Simulation summary

α-vanadium(V) oxide, native vanadium interstitial
functional: HSE06 hybrid DFT
remark: further charges may be stable
transition level above valence band (+2/+1): 2.58 eV
transition level below conduction band (+2/+1): 0.68 eV

Si/Ge<sub>0.625</sub>Si<sub>0.375</sub> (substrate: Si(001))
functional: HSE06 + spin-orbit coupling
electron barrier from the first layer into the second: 0.226 eV
hole barrier from the first layer into the second: -0.656 eV
computed first layer's gap: 1.123 eV
computed second layer's gap: 0.693 eV

sodium orthoantimonate (Na<sub>3</sub>SbO<sub>4</sub>) (space group #13), (10-1) facet
functional: r2SCAN meta-GGA
surface energy: 0.7 J/m2

non-crystalline (ZnO)<sub>0.593</sub>(In<sub>2</sub>O<sub>3</sub>)<sub>0.235</sub>(SnO<sub>2</sub>)<sub>0.173</sub>
functional: r2SCAN meta-GGA
remark: a learned potential made the glass
static dielectric constant: 14.330